At the r²SCAN+rVV10 level, orthorhombic LaIn2Bi3 [Cmmm, no. 65] shows a states at Fermi level with spin-orbit coupling of 0.42 per eV per atom.

According to r²SCAN, tetragonal La2IrPdAg [P4/nmm, no. 129] has a states at Fermi level with spin-orbit coupling of 0.34 per eV per atom.

At the r²SCAN level, Sr2Au5Ga3 [Ibam] shows a states at Fermi level with spin-orbit coupling of 0.38 per eV per atom.

At the r²SCAN level, cubic Ni4SnSb12 [Im-3, no. 204] shows a states at Fermi level with spin-orbit coupling of 0.55 per eV per atom.